PET-OMAD-S (machine-learned potential) run on ScSbSeTe2, 2D form finished: mean 2D Young's modulus = 52.77 N/m